{"formula": "monoclinic C6H13NO4", "sg": "#13", "xc": "r2SCAN+rVV10", "carbon 2p occupation number per atom": 2.7, "barycentre of the filled part of the C 2p band referenced to the valence band edge E_v [eV]": -5.47, "hydrogen 1s occupation number per atom": 0.6, "barycentre of the filled part of the H 1s band referenced to the valence band edge E_v [eV]": -5.57, "oxygen 2p occupation number per atom": 4.7, "barycentre of the filled part of the O 2p band referenced to the valence band edge E_v [eV]": -3.56}
{"formula": "orthorhombic iron gallium boride Fe6GaB2", "sg": "#71", "xc": "r2SCAN", "boron 2p occupation number per atom": 2.8, "mean energy of the filled boron 2p states measured from the Fermi level [eV]": -4.98}
{"formula": "triclinic Cu2BaSiSe3S", "sg": "#1", "xc": "r2SCAN+rVV10", "barium 5p occupation number per atom": 6.0, "barycentre of the filled part of the Ba 5p band referenced to the valence band edge E_v [eV]": -13.33, "copper 3d occupation number per atom": 9.8, "barycentre of the filled part of the Cu 3d band referenced to the valence band edge E_v [eV]": -2.00, "silicon 3p occupation number per atom": 2.3, "selenium 4p occupation number per atom": 4.8}
{"formula": "triclinic TiKHF6", "sg": "#1", "xc": "r2SCAN", "potassium 3p occupation number per atom": 6.0, "barycentre of the filled part of the K 3p band referenced to the valence band edge E_v [eV]": -8.79, "titanium 3d occupation number per atom": 1.8, "barycentre of the filled part of the Ti 3d band referenced to the valence band edge E_v [eV]": -2.43, "hydrogen 1s occupation number per atom": 0.3, "barycentre of the filled part of the H 1s band referenced to the valence band edge E_v [eV]": -5.75}
{"formula": "orthorhombic radium silver americium telluride RaAgAmTe3", "sg": "#63", "xc": "r2SCAN+rVV10", "silver 4d occupation number per atom": 9.9, "mean energy of the filled silver 4d states measured from the Fermi level [eV]": -4.25, "americium 6d occupation number per atom": 2.1, "americium 5f occupation number per atom": 6.6, "mean energy of the filled americium 5f states measured from the Fermi level [eV]": -0.63, "tellurium 5s occupation number per atom": 1.7}
{"formula": "SrIn2Sn2", "sg": "I4/mmm", "xc": "r2SCAN", "tin 5p occupation number per atom": 2.8, "mean energy of the filled tin 5p states measured from the Fermi level [eV]": -2.70}
{"formula": "MnIr6Al5", "sg": "Cmmm", "xc": "r2SCAN", "manganese 3d occupation number per atom": 5.5, "mean energy of the filled manganese 3d states measured from the Fermi level [eV]": -3.03, "iridium 5d occupation number per atom": 8.2, "mean energy of the filled iridium 5d states measured from the Fermi level [eV]": -3.71, "aluminum 3p occupation number per atom": 2.2, "mean energy of the filled aluminum 3p states measured from the Fermi level [eV]": -5.21}
{"formula": "monoclinic gallium aluminum telluride GaAl2Te3", "sg": "#12", "xc": "r2SCAN+rVV10", "gallium 4s occupation number per atom": 1.2, "barycentre of the filled part of the Ga 4s band referenced to the valence band edge E_v [eV]": -6.17, "gallium 4p occupation number per atom": 1.9, "aluminum 3p occupation number per atom": 1.9, "tellurium 5s occupation number per atom": 1.7, "barycentre of the filled part of the Te 5s band referenced to the valence band edge E_v [eV]": -11.17}
{"formula": "K2LiCdBr5", "sg": "Cmc21", "xc": "r2SCAN+rVV10", "potassium 3p occupation number per atom": 6.0, "barycentre of the filled part of the K 3p band referenced to the valence band edge E_v [eV]": -11.67, "cadmium 4d occupation number per atom": 10, "barycentre of the filled part of the Cd 4d band referenced to the valence band edge E_v [eV]": -7.02, "bromine 4p occupation number per atom": 5.7, "barycentre of the filled part of the Br 4p band referenced to the valence band edge E_v [eV]": -1.06}
{"formula": "orthorhombic sodium indium oxide Na5InO4", "sg": "#59", "xc": "r2SCAN", "indium 5s occupation number per atom": 0.8, "barycentre of the filled part of the In 5s band referenced to the valence band edge E_v [eV]": -5.17, "indium 5p occupation number per atom": 0.9, "barycentre of the filled part of the In 5p band referenced to the valence band edge E_v [eV]": -1.69, "oxygen 2p occupation number per atom": 5.2, "barycentre of the filled part of the O 2p band referenced to the valence band edge E_v [eV]": -0.75}
{"formula": "tetragonal FrHF2", "sg": "#140", "xc": "r2SCAN", "hydrogen 1s occupation number per atom": 0.3, "barycentre of the filled part of the H 1s band referenced to the valence band edge E_v [eV]": -4.83, "fluorine 2p occupation number per atom": 5.7, "barycentre of the filled part of the F 2p band referenced to the valence band edge E_v [eV]": -1.06}
{"formula": "hexagonal Zr3Ni2IrAl3 intermetallic", "sg": "#189", "xc": "r2SCAN", "aluminum 3p occupation number per atom": 2.4, "mean energy of the filled aluminum 3p states measured from the Fermi level [eV]": -3.00}
{"formula": "trigonal cesium bismuth uranium sulfide Cs3BiU2S9", "sg": "#164", "xc": "r2SCAN+rVV10", "uranium 5f occupation number per atom": 2.8, "barycentre of the filled part of the U 5f band referenced to the valence band edge E_v [eV]": -1.52, "sulfur 3p occupation number per atom": 4.5, "barycentre of the filled part of the S 3p band referenced to the valence band edge E_v [eV]": -1.91}
{"formula": "cubic strontium silicide SrSi23", "sg": "#223", "xc": "r2SCAN", "silicon 3p occupation number per atom": 2.8, "mean energy of the filled silicon 3p states measured from the Fermi level [eV]": -4.53}
{"formula": "orthorhombic cobalt indium zirconium sulfide CoInZrS3", "sg": "#63", "xc": "r2SCAN", "sulfur 3p occupation number per atom": 4.7, "barycentre of the filled part of the S 3p band referenced to the valence band edge E_v [eV]": -3.89}
{"formula": "cubic Rb2SeCl6", "sg": "#225", "xc": "r2SCAN+rVV10", "rubidium 4p occupation number per atom": 6.0, "barycentre of the filled part of the Rb 4p band referenced to the valence band edge E_v [eV]": -8.81, "selenium 4p occupation number per atom": 3.0, "chlorine 3p occupation number per atom": 5.4, "barycentre of the filled part of the Cl 3p band referenced to the valence band edge E_v [eV]": -1.63}
{"formula": "tetragonal strontium nickel copper antimonide Sr2Ni3CuSb4", "sg": "#115", "xc": "r2SCAN", "nickel 3d occupation number per atom": 9.0, "mean energy of the filled nickel 3d states measured from the Fermi level [eV]": -1.76, "copper 3d occupation number per atom": 9.8, "mean energy of the filled copper 3d states measured from the Fermi level [eV]": -3.15, "antimony 5s occupation number per atom": 1.7, "mean energy of the filled antimony 5s states measured from the Fermi level [eV]": -9.78}
{"formula": "C6H7Br2N", "sg": "P21/c", "xc": "r2SCAN+rVV10", "bromine 4p occupation number per atom": 5.4, "barycentre of the filled part of the Br 4p band referenced to the valence band edge E_v [eV]": -0.89}
{"formula": "LiBH4·H2O", "sg": "P21/c", "xc": "r2SCAN+rVV10", "hydrogen 1s occupation number per atom": 0.8, "barycentre of the filled part of the H 1s band referenced to the valence band edge E_v [eV]": -2.49, "boron 2p occupation number per atom": 2.9, "barycentre of the filled part of the B 2p band referenced to the valence band edge E_v [eV]": -0.54, "oxygen 2p occupation number per atom": 5.1, "barycentre of the filled part of the O 2p band referenced to the valence band edge E_v [eV]": -3.56}
{"formula": "tetragonal strontium iridium arsenide SrIrAs", "sg": "#109", "xc": "r2SCAN", "iridium 5d occupation number per atom": 8.3, "mean energy of the filled iridium 5d states measured from the Fermi level [eV]": -2.46, "arsenic 4s occupation number per atom": 1.7, "mean energy of the filled arsenic 4s states measured from the Fermi level [eV]": -11.78, "arsenic 4p occupation number per atom": 3.9, "mean energy of the filled arsenic 4p states measured from the Fermi level [eV]": -3.93}
{"formula": "monoclinic CoNi2 intermetallic", "sg": "#6", "xc": "r2SCAN", "cobalt 3d occupation number per atom": 7.7, "mean energy of the filled cobalt 3d states measured from the Fermi level [eV]": -2.99, "nickel 3d occupation number per atom": 8.8, "mean energy of the filled nickel 3d states measured from the Fermi level [eV]": -2.45}
{"formula": "GdIr3B2", "sg": "P6/mmm", "xc": "r2SCAN", "boron 2p occupation number per atom": 2.5, "mean energy of the filled boron 2p states measured from the Fermi level [eV]": -5.52}
{"formula": "triclinic C11H13NO3", "sg": "#2", "xc": "r2SCAN+rVV10", "carbon 2p occupation number per atom": 2.7, "barycentre of the filled part of the C 2p band referenced to the valence band edge E_v [eV]": -4.90, "hydrogen 1s occupation number per atom": 0.6, "barycentre of the filled part of the H 1s band referenced to the valence band edge E_v [eV]": -5.50, "oxygen 2p occupation number per atom": 4.6, "barycentre of the filled part of the O 2p band referenced to the valence band edge E_v [eV]": -4.16}
{"formula": "orthorhombic Ca2Cu5Al5 intermetallic", "sg": "#47", "xc": "r2SCAN", "copper 3d occupation number per atom": 9.7, "mean energy of the filled copper 3d states measured from the Fermi level [eV]": -3.43, "aluminum 3p occupation number per atom": 2.8, "mean energy of the filled aluminum 3p states measured from the Fermi level [eV]": -3.10}
{"formula": "hexagonal UPd2Al3 intermetallic", "sg": "#191", "xc": "r2SCAN", "aluminum 3p occupation number per atom": 2.2, "mean energy of the filled aluminum 3p states measured from the Fermi level [eV]": -3.33}
{"formula": "MgTiIrCu", "sg": "F-43m", "xc": "r2SCAN", "titanium 3d occupation number per atom": 3.0, "mean energy of the filled titanium 3d states measured from the Fermi level [eV]": -2.39, "iridium 5d occupation number per atom": 8.3, "mean energy of the filled iridium 5d states measured from the Fermi level [eV]": -3.14, "copper 3d occupation number per atom": 9.7, "mean energy of the filled copper 3d states measured from the Fermi level [eV]": -3.44}
{"formula": "monoclinic gold tin antimonide Au3Sn3Sb", "sg": "#11", "xc": "r2SCAN", "antimony 5s occupation number per atom": 1.8, "mean energy of the filled antimony 5s states measured from the Fermi level [eV]": -9.15, "antimony 5p occupation number per atom": 3.3, "mean energy of the filled antimony 5p states measured from the Fermi level [eV]": -2.83}
{"formula": "C14H12N4O4", "sg": "P-1", "xc": "r2SCAN+rVV10", "nitrogen 2p occupation number per atom": 3.1, "barycentre of the filled part of the N 2p band referenced to the valence band edge E_v [eV]": -5.10}
{"formula": "monoclinic ZrK2Ge2O6", "sg": "#12", "xc": "r2SCAN", "potassium 3p occupation number per atom": 6.0, "barycentre of the filled part of the K 3p band referenced to the valence band edge E_v [eV]": -12.44, "zirconium 4d occupation number per atom": 1.8, "barycentre of the filled part of the Zr 4d band referenced to the valence band edge E_v [eV]": -3.69, "germanium 4s occupation number per atom": 0.7, "barycentre of the filled part of the Ge 4s band referenced to the valence band edge E_v [eV]": -7.28}
{"formula": "LaAc3Cr4O12", "sg": "Pm", "xc": "r2SCAN+U", "lanthanum 5d occupation number per atom": 1.1, "barycentre of the filled part of the La 5d band referenced to the valence band edge E_v [eV]": -3.45, "lanthanum 4f occupation number per atom": 0.2, "barycentre of the filled part of the La 4f band referenced to the valence band edge E_v [eV]": -2.52, "chromium 3d occupation number per atom": 4.1, "barycentre of the filled part of the Cr 3d band referenced to the valence band edge E_v [eV]": -2.31}
{"formula": "Cu2Ag5", "sg": "I4/mmm", "xc": "r2SCAN", "copper 3d occupation number per atom": 9.8, "mean energy of the filled copper 3d states measured from the Fermi level [eV]": -2.79, "silver 4d occupation number per atom": 9.9, "mean energy of the filled silver 4d states measured from the Fermi level [eV]": -4.84}
{"formula": "Sr2NiCuSn4", "sg": "Amm2", "xc": "r2SCAN", "nickel 3d occupation number per atom": 9.0, "mean energy of the filled nickel 3d states measured from the Fermi level [eV]": -1.69, "copper 3d occupation number per atom": 9.8, "mean energy of the filled copper 3d states measured from the Fermi level [eV]": -3.26, "tin 5s occupation number per atom": 1.5, "mean energy of the filled tin 5s states measured from the Fermi level [eV]": -7.43}